Formula, Space group, Theory, Remark, Result
Mo₃Se₂S₄, Amm2, r²SCAN+rVV10, -, unit cell volume 375.5 Å³; number of atoms in the cell 18
AgYSe₂, R3̄m, HSE06, -, "unit cell volume (hexagonal axes, 12 atoms) 291.0 Å³; volume per atom 24.25 Å³"
InZn₂LiSe₄, I4̄, r2SCAN, -, unit cell volume 388.5 Å³; number of formula units Z 2
ZnSnO₂, Pm, r²SCAN+rVV10, -, unit cell volume 115.4 Å³; number of formula units Z 2
GeSiC₂, Pmc2₁, r2SCAN, -, unit cell volume 88.80 Å³; number of formula units Z 2; volume per atom 11.10 Å³
B2 NiMn, Pm3̄m, SevenNet-l3i5 (machine-learned potential), not the ground state, unit cell volume 24.83 Å³; number of atoms in the cell 2
Cs₂Te₃, Cmc2₁, r2SCAN, -, unit cell volume (20 atoms) 939.8 Å³
Ce₃LiS₆, Cmc2₁, r²SCAN+rVV10, -, unit cell volume 938.8 Å³; number of atoms in the cell 40
Sb4Te3Se3, Cm, r²SCAN+D4, -, unit cell volume 607.0 Å³; number of formula units Z 2; volume per atom 30.35 Å³
Ga₁₀PdSr₂, I4/mmm, PET-OMAD-S (machine-learned potential), -, unit cell volume (26 atoms) 510.9 Å³
SiAs₂S₅, P4̄2₁m, r²SCAN+rVV10, -, unit cell volume 430.4 Å³; number of formula units Z 2
Bi₂Sr₂O₅, Pnma, HSE06, -, unit cell volume (Z = 4) 690.5 Å³; volume per atom 19.18 Å³
Mn2CoH5O, I4mm, r²SCAN+rVV10, -, unit cell volume 141.7 Å³; number of formula units Z 2
AgCu2Al, F-43m, PBE, -, unit cell volume (Z = 4) 224.4 Å³
SrZnTi2N4, P4mm, HSE06, -, unit cell volume (8 atoms) 106.5 Å³
BiSnLa, Cmcm, vdW-DF-cx, -, unit cell volume 361.8 Å³; number of atoms in the cell 12; volume per atom 30.15 Å³
GaYSc₆N₈, C2, r2SCAN, -, unit cell volume (32 atoms) 373.8 Å³
hexagonal cadmium(II) selenide, -, PBE+D4, -, unit cell volume 114.7 Å³; number of formula units Z 2; volume per atom 28.68 Å³
Pu₂CsO₈, P1, r2SCAN, -, unit cell volume 218.7 Å³; number of formula units Z 1
HfTaTi₂Si₄, Pmmm, PBEsol, -, unit cell volume (8 atoms) 121.8 Å³; volume per atom 15.23 Å³
Bi₂Te₃ (bismuth(III) telluride), C2/m, PET-OMat-S+D3(BJ) (machine-learned potential), -, unit cell volume (10 atoms) 338.5 Å³
GaPtTiLi, P4̄3m, TPSS, -, unit cell volume (16 atoms) 231.0 Å³; volume per atom 14.44 Å³
ZnAcSi, I4₁md, r2SCAN, -, unit cell volume (12 atoms) 293.8 Å³
rock-salt KBr, Fm-3m, vdW-DF2, -, unit cell volume (Z = 4) 298.2 Å³